r2SCAN+U predicts that monoclinic BaV2F8 (space group C2/m, monoclinic) has a hull distance of 64 meV per atom and a ρ of 4.38 g/cc.
mBEEF predicts that orthorhombic Be2ZnSSe2 (space group Cmc2_1, orthorhombic) (remark: doubtful) has an electron effective mass m* of 0.48 mₑ.
DSH predicts that SiI3At (space group Pmn21) (at 6 GPa) has a calculated lowest direct bandgap of 2.302 eV.
HSE06 predicts that La3LuO6 (space group P3m1) (at 20 GPa) has a relative change in volume ΔV/V_0 of -11.88 %.